Simulation summary

According to r2SCAN+U+rVV10, monoclinic Co$_2$NiO$_6$Sn [C2/m, monoclinic] has an E$_f$ of -1.32 eV atom⁻¹. According to r2SCAN+rVV10, Ni2WSe4 [I-42m] has a Ni-projected ⟨ω$_{ph}$⟩ of 173 cm⁻¹, a W-projected ⟨ω$_{ph}$⟩ of 158 cm⁻¹ and a Se-projected ⟨ω$_{ph}$⟩ of 160 cm⁻¹. According to DFT-r2SCAN, the (001) surface plane of orthorhombic tin(II) oxide carbodiimide [Pccn, orthorhombic] (outermost layer half a layer of O, subsurface N) has an isotropic part of the surface stress tensor (positive for tension) of -0.2 N/m. According to DFT-r2SCAN, the (0001) surface plane of trigonal Gd$_3$La$_{13}$O$_{23}$ [P3m1, trigonal] has a γ$_{surf}$ of 0.75 J/m².